{"compound": "AlSiSe3", "space_group": "#162", "method": "r²SCAN+rVV10 and r²SCAN", "mean polar LO phonon energy [meV]": 38}
{"compound": "α-GaO(OH)", "space_group": "Pnma", "method": "r²SCAN", "mean polar LO phonon energy [meV]": 83}
{"compound": "CaGeO3 perovskite", "space_group": "#62", "method": "r²SCAN", "mean polar LO phonon energy [meV]": 78}